DFT results

Within PET-OMat-S (machine-learned potential), Y6AlGaN2 [Fm-3m] (+6.75% shear strain between [110] and [001]) is found to have a minimum optical phonon frequency ω_min at the Γ point (imaginary modes negative) of 40.95 cm^-1. Zn3Mg3GeO8 [C2/m] was studied in SevenNet-0 (machine-learned potential), where its E_form equals -1.98 eV atom⁻¹. HgAg2SiOTe2Se [Cm] was studied in r2SCAN, where its direction-averaged hole mass mh (harmonic mean) equals 0.421 m_0 and its mixing energy relative to Ag2HgSiOTe3 and Ag2HgSiOSe3 in the Cm structure equals 0.109 meV atom⁻¹. Within r2SCAN, MoCu3O3F3 [R3] is found to have a largest component of the Pockels tensor of 9.04 pm/V, a maximum electro-optic figure of merit n³r of 264 pm/V and a maximum electro-optic figure of merit n³r/ε (ε along the field) of 15.1 pm/V. Ga2Zn2Hf [Cmcm] was studied in r2SCAN, where its colour parameter L* equals 78, its a* coordinate in CIELAB color space equals 1, its CIE b* equals 0.00 and its metric chroma C*ab equals 1. Within r2SCAN+rVV10, CuGdI [C2/m] is found to have a net magnetization of 0.00 μ_B/atom. InPdBa [P-6m2] was studied in HSE06, where its minimum optical phonon frequency ω_min at the Γ point (imaginary modes negative) equals 59.87 cm^-1. Na5H4Cl [Immm] was studied in SOGGA (remark: doubtful), where its effective mass of electrons equals 0.53 m_0.